Computed values

compound  space group  method  result
chromium oxide (Cr2O5)  Cmcm  r2SCAN+U+rVV10  effective mass of holes in the c direction 5.4 m₀; m_h* along a 11 m₀
LiCa2NSe  P4/mmm  r2SCAN  hole effective mass in the ab plane 0.51 m₀; effective mass of holes in the c direction 8.0 m₀
copper nickel oxide (Cu2NiO3)  Pmmn  r2SCAN+U  m_h* along a 0.82 m₀; effective mass of holes in the c direction 6.8 m₀; hole effective mass along [010] 15 m₀
bismuth cobalt iridium oxide (BiCoIrO6)  P42nm  r2SCAN+U  hole effective mass in the ab plane 4.9 m₀; effective mass of holes in the c direction 44 m₀
MgTeO3·6H2O  R3  r2SCAN+rVV10  effective mass of holes in the c direction 2.1 m₀
sodium cadmium chloride (Na2CdCl4)  Pbam  r2SCAN  hole effective mass along [010] 1.8 m₀; m_h* along a 4.9 m₀; effective mass of holes in the c direction 5.6 m₀
TlAg2AsS4  I222  r2SCAN  m_h* along a 0.39 m₀; hole effective mass along [010] 0.49 m₀; effective mass of holes in the c direction 0.71 m₀
potassium vanadium chloride (K3VCl6)  P21/c  r2SCAN+U+rVV10  hole mass along an axis tilted 13° from [10−1] 9.8 m₀; hole effective mass along [010] 14 m₀; hole effective mass m_h* at 23° from the (001) normal 23 m₀
NiCl2·4H2O  P21/c  r2SCAN+U+rVV10  hole effective mass along [010] 22 m₀; hole effective mass m_h* at 19° from the (001) normal 35 m₀
potassium sodium iridium nitride (KNa2IrN2)  Pnnm  r2SCAN  effective mass of holes in the c direction 0.60 m₀; m_h* along a 11 m₀; hole effective mass along [010] 45 m₀
rubidium lithium cerium oxide (Rb3LiCe2O6)  C2/m  r2SCAN  effective mass of holes at 8° to the bc-plane normal 3.2 m₀; hole effective mass along [010] 4.2 m₀; effective mass of holes at 8° to the c-axis 7.0 m₀
cesium rubidium indium bromide (Cs3Rb2InBr6)  C2/m  r2SCAN+rVV10  hole effective mass along [010] 2.5 m₀; effective mass of holes in the c direction 3.1 m₀
barium copper palladium fluoride (BaCuPd2F8)  P-1  r2SCAN  hole mass along an axis tilted 12° from [011] 12 m₀; hole mass along an axis tilted 30° from [11−1] 16 m₀; hole mass along an axis tilted 25° from [1−10] 26 m₀
strontium aluminum hydride (SrAl2H8)  C2/m  r2SCAN  hole effective mass along [010] 0.82 m₀; hole mass along an axis tilted 22° from [10−1] 1.1 m₀; hole mass along an axis tilted 28° from [101] 1.7 m₀
C15H18ClNO  P-1  r2SCAN+rVV10  hole effective mass m_h* at 4° from the b* axis 9.3 m₀; m_h* along a 16 m₀
potassium praseodymium dysprosium oxide (K3PrDy2O6)  C2/m  r2SCAN  effective mass of holes at 3° to the a-axis 2.2 m₀; hole effective mass along [010] 2.5 m₀; hole effective mass m_h* at 3° from the (001) normal 8.5 m₀
bismuth nickel vanadium oxide (BiNiV2O8)  P-3m1  r2SCAN+U  hole effective mass in the ab plane 17 m₀; effective mass of holes in the c direction 1.8 m₀
K2NiF4-type K2ZnF4  -  r2SCAN  hole effective mass in the ab plane 0.88 m₀
barium beryllium zirconium sulfide (Ba2BeZrS5)  Cmc21  r2SCAN+rVV10  m_h* along a 1.9 m₀; hole effective mass along [010] 1.9 m₀; effective mass of holes in the c direction 2.2 m₀
lithium silver chloride (Li2AgCl3)  Fdd2  r2SCAN  effective mass of holes in the c direction 6.8 m₀; m_h* along a 8.6 m₀
K2RuBr2F4  C2/m  r2SCAN  hole effective mass m_h* at 15° from the (001) normal 1.9 m₀; hole effective mass along [010] 3.5 m₀; effective mass of holes at 15° to the a-axis 16 m₀
InGaSe3  C2/m  r2SCAN+rVV10  hole mass along an axis tilted 7° from [10−1] 0.36 m₀; hole mass along an axis tilted 21° from [101] 2.2 m₀; hole effective mass along [010] 4.8 m₀
Ba3SbAs  P21/c  r2SCAN+rVV10  effective mass of holes in the c direction 1.1 m₀; hole effective mass along [010] 1.7 m₀; hole effective mass along a* 13 m₀
silver zinc fluoride (Ag2ZnF5)  Cc  r2SCAN  hole mass along an axis tilted 20° from [10−1] 6.1 m₀; hole effective mass along [010] 9.7 m₀; hole mass along an axis tilted 8° from [101] 15 m₀
lanthanum osmium oxide (La2OsO5)  I4/m  r2SCAN  hole effective mass in the ab plane 9.0 m₀; effective mass of holes in the c direction 6.8 m₀
CsAcS2  R-3m  r2SCAN+rVV10  hole effective mass in the ab plane 1.7 m₀; effective mass of holes in the c direction 2.2 m₀
rubidium lithium aluminum fluoride (Rb2LiAlF6)  R-3m  r2SCAN  hole effective mass in the ab plane 12 m₀; effective mass of holes in the c direction 46 m₀
C9H11BO4  P-1  r2SCAN+rVV10  effective mass of holes at 5° to the bc-plane normal 5.2 m₀; hole mass along an axis tilted 6° from [011] 7.4 m₀
perovskite ScRhO3  -  r2SCAN  m_h* along a 1.8 m₀; effective mass of holes in the c direction 2.3 m₀; hole effective mass along [010] 3.4 m₀
cesium cadmium tin selenide (Cs2CdSnSe4)  I-42m  r2SCAN+rVV10  hole effective mass in the ab plane 1.1 m₀; effective mass of holes in the c direction 1.2 m₀
Sn2OF5  C2/m  r2SCAN  hole effective mass along [010] 1.1 m₀; effective mass of holes at 12° to the a-axis 4.1 m₀; hole effective mass m_h* at 12° from the (001) normal 13 m₀
LiGeN  P63mc  r2SCAN+rVV10  hole effective mass in the ab plane 2.7 m₀; effective mass of holes in the c direction 0.40 m₀